formula & symmetry & case & theory & CBM depth below vacuum [eV] \\
\hline
monoclinic ZnNi4O5 & C2/m & (31-2) slab, outermost layer ZnNi4O5, subsurface ZnNi4O5, from the bulk band edges & r2SCAN+U & 2.23 \\
Sc2Se3 & C2/m & (010) surface, ending in ScSe2 over Sc2Se2, from the bulk band edges & r²SCAN & 4.42 \\
beta-As2Te3 & - & (0001) slab, outermost layer Te, subsurface As, from the bulk band edges & r2SCAN+rVV10 & 4.48 \\
GaAl3N4 & P-43m & (210) surface, ending in Ga (out of GaAl) over half a plane of N, half a plane of Al and 2 N, from the bulk band edges & r²SCAN & 1.39 \\